{"compound": "Pt2CoHf", "space_group": "P4/mmm, #123", "method": "DFT (r2SCAN)", "remark": "metallic, and in good metals electrons carry most of the heat", "B/G ratio": 1.90, "longitudinal wave velocity [km s⁻¹]": 4.64, "transverse speed of sound [km s⁻¹]": 2.58, "mean acoustic wave velocity [km s⁻¹]": 2.87, "ΘD [K]": 346, "minimal lattice thermal conductivity (k_min) [W/m·K]": 0.89}
{"compound": "antiperovskite BiCa3N", "space_group": "Pm-3m, #221", "method": "DFT (r2SCAN)", "B/G ratio": 1.15, "longitudinal wave velocity [km s⁻¹]": 5.13, "transverse speed of sound [km s⁻¹]": 3.26, "mean acoustic wave velocity [km s⁻¹]": 3.58, "ΘD [K]": 373, "minimal lattice thermal conductivity (k_min) [W/m·K]": 0.79}
{"compound": "Ga2Ag2Se3S", "space_group": "C2, #5", "method": "DFT (r2SCAN)", "B/G ratio": 2.91, "longitudinal wave velocity [km s⁻¹]": 3.73, "transverse speed of sound [km s⁻¹]": 1.81, "mean acoustic wave velocity [km s⁻¹]": 2.04, "ΘD [K]": 211, "minimal lattice thermal conductivity (k_min) [W/m·K]": 0.49}
{"compound": "Ni4SrC2", "space_group": "Cmmm, #65", "method": "DFT (r2SCAN)", "remark": "metallic, and in good metals electrons carry most of the heat", "B/G ratio": 1.83, "longitudinal wave velocity [km s⁻¹]": 5.48, "transverse speed of sound [km s⁻¹]": 3.08, "mean acoustic wave velocity [km s⁻¹]": 3.43, "ΘD [K]": 443, "minimal lattice thermal conductivity (k_min) [W/m·K]": 1.2}
{"compound": "Er(HSO4)3", "space_group": "P21/c", "method": "DFT (r2SCAN)", "B/G ratio": 1.23, "longitudinal wave velocity [km s⁻¹]": 4.10, "transverse speed of sound [km s⁻¹]": 2.57, "mean acoustic wave velocity [km s⁻¹]": 2.83, "ΘD [K]": 373, "minimal lattice thermal conductivity (k_min) [W/m·K]": 1.0}
{"compound": "CuZn2AlSe4", "space_group": "I-42m", "method": "DFT (r2SCAN)", "B/G ratio": 2.22, "longitudinal wave velocity [km s⁻¹]": 4.66, "transverse speed of sound [km s⁻¹]": 2.47, "mean acoustic wave velocity [km s⁻¹]": 2.77, "ΘD [K]": 293, "minimal lattice thermal conductivity (k_min) [W/m·K]": 0.68}
{"compound": "Hf5Sc3P8", "space_group": "R-3m, #166", "method": "DFT (r2SCAN)", "remark": "metallic, and in good metals electrons carry most of the heat", "B/G ratio": 1.57, "longitudinal wave velocity [km s⁻¹]": 5.77, "transverse speed of sound [km s⁻¹]": 3.38, "mean acoustic wave velocity [km s⁻¹]": 3.75, "ΘD [K]": 425, "minimal lattice thermal conductivity (k_min) [W/m·K]": 1.0}
{"compound": "NiCrBaAs2", "space_group": "I-4m2, #119", "method": "DFT (r2SCAN)", "remark": "metallic, and in good metals electrons carry most of the heat", "B/G ratio": 1.62, "longitudinal wave velocity [km s⁻¹]": 4.35, "transverse speed of sound [km s⁻¹]": 2.53, "mean acoustic wave velocity [km s⁻¹]": 2.81, "ΘD [K]": 303, "minimal lattice thermal conductivity (k_min) [W/m·K]": 0.69}
{"compound": "Al3CuTb3Ge2", "space_group": "P-62m, #189", "method": "DFT (r2SCAN)", "remark": "metallic, and in good metals electrons carry most of the heat", "B/G ratio": 1.59, "longitudinal wave velocity [km s⁻¹]": 4.79, "transverse speed of sound [km s⁻¹]": 2.80, "mean acoustic wave velocity [km s⁻¹]": 3.11, "ΘD [K]": 343, "minimal lattice thermal conductivity (k_min) [W/m·K]": 0.79}
{"compound": "Ag2HgSnSe2S2", "space_group": "C2", "method": "r2SCAN+rVV10", "B/G ratio": 3.48, "longitudinal wave velocity [km s⁻¹]": 3.08, "transverse speed of sound [km s⁻¹]": 1.40, "mean acoustic wave velocity [km s⁻¹]": 1.58, "ΘD [K]": 160, "minimal lattice thermal conductivity (k_min) [W/m·K]": 0.38}
{"compound": "CaPt5Si2", "space_group": "Immm", "method": "DFT (r2SCAN)", "remark": "metallic, and in good metals electrons carry most of the heat", "B/G ratio": 2.38, "longitudinal wave velocity [km s⁻¹]": 4.52, "transverse speed of sound [km s⁻¹]": 2.34, "mean acoustic wave velocity [km s⁻¹]": 2.62, "ΘD [K]": 306, "minimal lattice thermal conductivity (k_min) [W/m·K]": 0.79}
{"compound": "YPtCuGa2", "space_group": "P4/nmm", "method": "DFT (r2SCAN)", "remark": "metallic, and in good metals electrons carry most of the heat", "B/G ratio": 4.88, "longitudinal wave velocity [km s⁻¹]": 4.10, "transverse speed of sound [km s⁻¹]": 1.65, "mean acoustic wave velocity [km s⁻¹]": 1.86, "ΘD [K]": 213, "minimal lattice thermal conductivity (k_min) [W/m·K]": 0.60}
{"compound": "ZnCr4V5", "space_group": "P4/mmm, #123", "method": "DFT (r2SCAN)", "remark": "metallic, and in good metals electrons carry most of the heat", "B/G ratio": 2.32, "longitudinal wave velocity [km s⁻¹]": 5.39, "transverse speed of sound [km s⁻¹]": 2.82, "mean acoustic wave velocity [km s⁻¹]": 3.16, "ΘD [K]": 400, "minimal lattice thermal conductivity (k_min) [W/m·K]": 1.1}
{"compound": "Rb2PbSe2O8", "space_group": "R-3m, #166", "method": "DFT (r2SCAN)", "B/G ratio": 2.13, "longitudinal wave velocity [km s⁻¹]": 3.64, "transverse speed of sound [km s⁻¹]": 1.96, "mean acoustic wave velocity [km s⁻¹]": 2.19, "ΘD [K]": 257, "minimal lattice thermal conductivity (k_min) [W/m·K]": 0.65}
{"compound": "Sn2Zn3O7", "space_group": "Cmc2_1, #36", "method": "DFT (r2SCAN)", "B/G ratio": 2.33, "longitudinal wave velocity [km s⁻¹]": 6.52, "transverse speed of sound [km s⁻¹]": 3.41, "mean acoustic wave velocity [km s⁻¹]": 3.81, "ΘD [K]": 509, "minimal lattice thermal conductivity (k_min) [W/m·K]": 1.5}
{"compound": "Y5Ge2Bi", "space_group": "I4/mcm, #140", "method": "DFT (r2SCAN)", "remark": "metallic, and in good metals electrons carry most of the heat", "B/G ratio": 1.68, "longitudinal wave velocity [km s⁻¹]": 4.29, "transverse speed of sound [km s⁻¹]": 2.47, "mean acoustic wave velocity [km s⁻¹]": 2.74, "ΘD [K]": 273, "minimal lattice thermal conductivity (k_min) [W/m·K]": 0.57}
{"compound": "Ga4RuY", "space_group": "Pmma, #51", "method": "DFT (r2SCAN)", "remark": "metallic, and in good metals electrons carry most of the heat", "B/G ratio": 2.00, "longitudinal wave velocity [km s⁻¹]": 4.92, "transverse speed of sound [km s⁻¹]": 2.70, "mean acoustic wave velocity [km s⁻¹]": 3.01, "ΘD [K]": 343, "minimal lattice thermal conductivity (k_min) [W/m·K]": 0.84}
{"compound": "SnLa3O", "space_group": "C2/m, #12", "method": "r2SCAN+rVV10", "remark": "metallic, and in good metals electrons carry most of the heat", "B/G ratio": 1.98, "longitudinal wave velocity [km s⁻¹]": 3.47, "transverse speed of sound [km s⁻¹]": 1.91, "mean acoustic wave velocity [km s⁻¹]": 2.12, "ΘD [K]": 209, "minimal lattice thermal conductivity (k_min) [W/m·K]": 0.44}
{"compound": "Ti8Si", "space_group": "I4/mmm, #139", "method": "DFT (r2SCAN)", "remark": "metallic, and in good metals electrons carry most of the heat", "B/G ratio": 2.42, "longitudinal wave velocity [km s⁻¹]": 6.39, "transverse speed of sound [km s⁻¹]": 3.30, "mean acoustic wave velocity [km s⁻¹]": 3.69, "ΘD [K]": 432, "minimal lattice thermal conductivity (k_min) [W/m·K]": 1.1}
{"compound": "HfV2Al4", "space_group": "I4/mmm", "method": "DFT (r2SCAN)", "remark": "metallic, and in good metals electrons carry most of the heat", "B/G ratio": 1.27, "longitudinal wave velocity [km s⁻¹]": 6.64, "transverse speed of sound [km s⁻¹]": 4.12, "mean acoustic wave velocity [km s⁻¹]": 4.54, "ΘD [K]": 538, "minimal lattice thermal conductivity (k_min) [W/m·K]": 1.3}
{"compound": "Hf2AlSn", "space_group": "P21/m", "method": "DFT (r2SCAN)", "remark": "metallic, and in good metals electrons carry most of the heat", "B/G ratio": 2.42, "longitudinal wave velocity [km s⁻¹]": 4.19, "transverse speed of sound [km s⁻¹]": 2.16, "mean acoustic wave velocity [km s⁻¹]": 2.42, "ΘD [K]": 262, "minimal lattice thermal conductivity (k_min) [W/m·K]": 0.63}
{"compound": "hexagonal DyH3", "method": "DFT (r2SCAN)", "B/G ratio": 1.43, "longitudinal wave velocity [km s⁻¹]": 4.76, "transverse speed of sound [km s⁻¹]": 2.87, "mean acoustic wave velocity [km s⁻¹]": 3.17, "ΘD [K]": 446, "minimal lattice thermal conductivity (k_min) [W/m·K]": 1.3}
{"compound": "Bi3BS6", "space_group": "Cmc2_1, #36", "method": "DFT (r2SCAN)", "B/G ratio": 3.73, "longitudinal wave velocity [km s⁻¹]": 3.54, "transverse speed of sound [km s⁻¹]": 1.57, "mean acoustic wave velocity [km s⁻¹]": 1.77, "ΘD [K]": 185, "minimal lattice thermal conductivity (k_min) [W/m·K]": 0.46}
{"compound": "Bi3Mn4O15N", "space_group": "P312, #149", "method": "r2SCAN+U+rVV10", "B/G ratio": 2.45, "longitudinal wave velocity [km s⁻¹]": 4.85, "transverse speed of sound [km s⁻¹]": 2.49, "mean acoustic wave velocity [km s⁻¹]": 2.79, "ΘD [K]": 362, "minimal lattice thermal conductivity (k_min) [W/m·K]": 1.0}